DFT results

Formula & Symmetry & System & Method & Remark & E_form [eV] \\
\hline
Pd5Fe3 & Cmmm, #65 & V_{Fe}× (next to 2 Fe and 10 Pd), palladium-rich, 32 atoms/cell & SOGGA & doubtful: it includes the strain energy of another functional's geometry & 1.63 \\
orthorhombic GaAgS2 & - & V_{Ag}×, Ag-rich conditions & DFT-r2SCAN & - & 1.16 \\
HfFe4Pd & F-43m & neutral Fe vacancy, 24-atom cell, from the pure elements & DFT-HSE06 & doubtful: it includes the strain energy of another functional's geometry & 1.32 \\
AlCoTaLi & F-43m, #216 & Al_{Ta}×, relative to the pure elements, supercell of 32 atoms & MACE-MPA-0 (machine-learned potential) & - & 0.13 \\
Mo5V3N8 & P2/m, #10 & v_{Mo}× (site 1 of 4), relative to the pure elements, supercell of 32 atoms & r2SCAN+SOC & doubtful: it includes the strain energy of another functional's geometry & 2.75 \\
Sn7CdO8 & Pmm2, #25 & H_{i}×, relative to the pure elements, supercell of 32 atoms & r2SCAN-L & doubtful: it includes the strain energy of another functional's geometry & 0.06 \\
V3SrO7 & Pmmn, #59 & v_{O}×, Wyckoff position 2b (0.25, 0.75, 0.11), in the O-rich limit & r2SCAN+U & - & 4.67 \\
PtSeTe & P3m1 & neutral Te-on-Pt antisite (site 5 of 5), 45-atom cell, from the pure elements & PET-OMat-S (machine-learned potential) & doubtful: it includes the strain energy of another functional's geometry & 1.96 \\
ordered CdS0.5Se0.5 & P-1, #2 & V_{Cd}× (next to 2 S and 4 Se), relative to the pure elements, supercell of 36 atoms & DFT-HSE06 & doubtful: it includes the strain energy of another functional's geometry & 3.09 \\
SnMnCo2 & Fm-3m, #225 & V_{Mn}×, Mn-rich conditions & DFT-r2SCAN & ends as Co on Mn's site beside a vacancy of Co & 1.16 \\
RhLiNa2Cl6 & R3, #146 & Rh_{i}×, relative to the pure elements, supercell of 30 atoms & DFT-HSE06 & doubtful: it includes the strain energy of another functional's geometry & 1.59 \\
SnGe2Si4 & Imm2, #44 & V_{Sn}× (next to 2 Ge and 2 Si), relative to the pure elements, supercell of 28 atoms & vdW-DF2 & doubtful: it includes the strain energy of another functional's geometry & 1.02 \\
Co23B6 & Fm-3m, #225 & V_{Co}×, lattice site 4a (0 0 0), μ_Co at the Co-rich limit & DFT-r2SCAN & - & 0.85 \\
luberoite (Pt5Se4) & - & V_{Pt}×, 4e (0.22, 0.16, 0.67), Pt-rich environment & DFT-r2SCAN & - & 1.67 \\
TlHgScSm & F-43m, #216 & V_{Tl}×, Tl-rich conditions & DFT-r2SCAN & - & 1.65 \\
RbFeO6I & P312 & neutral O interstitial, 27-atom cell, from the pure elements & DFT-r2SCAN & - & 2.96 \\
bixbyite In2O3 & Ia-3 & neutral In vacancy, In-rich & DFT-r2SCAN & - & 8.54 \\
Ga4YLa3 & P4/mmm, #123 & C_{i}×, relative to the pure elements, supercell of 32 atoms & DFT-PBEsol & - & 0.42 \\
SnFe5 & P-3m1, #164 & Sn_{Fe}× (next to 8 Fe and 3 Sn), tin-rich, 36 atoms/cell & DFT-r2SCAN & doubtful: it includes the strain energy of another functional's geometry & 2.61 \\
Zn6Zr2Ca & P6/mmm, #191 & V_{Zn}×, relative to the pure elements, supercell of 27 atoms & DFT (LDA) & doubtful: it includes the strain energy of another functional's geometry & 1.87 \\
Mg2Al2Te2S3 & P-3m1 & neutral S vacancy, S-rich & DFT-r2SCAN & - & 3.18 \\
Mn4SrO8 & C2/m, #12 & V_{O}×, under O-rich conditions, 8j site with fractional coordinates 0.23, 0.24, 0.32 & r2SCAN+U & - & 3.15 \\
VSbO4 & Pnna, #52 & v_{O}×, O-rich conditions & DFT-r2SCAN & - & 2.53 \\
ordered Sn0.125Ge0.8125Si0.0625 & Cm, #8 & V_{Ge}× (site 11 of 13), relative to the pure elements, supercell of 32 atoms & PET-OMat-S (machine-learned potential) & - & 1.61 \\